DFT results

[PET-MAD-S 1.6 (machine-learned potential)] Cu2BiSbS2Cl4 [Amm2]: unit cell volume (20 atoms) = 437.1 Å³
[DFT (LDA)] PbCl2-type ThS2 [Pnma]: unit cell volume = 255.2 Å³, number of formula units Z = 4
[DFT-r2SCAN] Y2AlTe [Cmcm]: unit cell volume (Z = 4) = 437.0 Å³
[PET-OMAD-S (machine-learned potential)] Zn3HgS3Te [Amm2]: unit cell volume (16 atoms) = 363.2 Å³
[PET-MAD-S 1.6 (machine-learned potential)] Hf3ZrCN3 [Cm]: unit cell volume = 192.0 Å³, number of atoms in the cell = 16
[DFT-r2SCAN] NaLaHfTiO6 [F-43m]: unit cell volume (Z = 4) = 501.8 Å³
[MACE-MPA-0 (machine-learned potential)] ScNbInC [P-3m1]: unit cell volume = 138.8 Å³, number of atoms in the cell = 8, volume per atom = 17.34 Å³
[r2SCAN+rVV10] AgMn2AlTe4 [C2]: unit cell volume = 457.4 Å³, number of atoms in the cell = 16
[DFT-PBE] GdMn2Ge2 [I4/mmm]: unit cell volume (Z = 2) = 170.5 Å³
[DFT-r2SCAN] Rb2CaSnF6 [Fm-3m]: unit cell volume = 764.4 Å³, number of atoms in the cell = 40, volume per atom = 19.11 Å³
[r2SCAN+SOC] RbMg4P2As [P4/mmm]: unit cell volume = 200.7 Å³, number of atoms in the cell = 8, volume per atom = 25.09 Å³
[DFT-PBEsol] IrPt [Pm-3m]: unit cell volume (Z = 1) = 29.71 Å³
[DFT-r2SCAN] U2Fe3IrP4 [P-4m2]: unit cell volume (10 atoms) = 142.6 Å³
[DFT-r2SCAN] AuBe2N [P-3m1]: unit cell volume = 83.92 Å³, number of atoms in the cell = 8, volume per atom = 10.49 Å³
[EAM (force field)] TaWMo2 [Cmm2]: unit cell volume (Z = 2) = 129.5 Å³, volume per atom = 16.19 Å³
[DFT-r2SCAN] HgAl2O4 [Fd-3m]: unit cell volume = 604.2 Å³, number of atoms in the cell = 56